{"formula": "ilmenite magnesium titanate", "xc": "Meep, on r2SCAN+U with the gap of HSE06", "wire-grid polarizer extinction ratio at 365 nm [dB]": 0.0, "wire-grid transmission for the passed polarisation at 365 nm [%]": 96}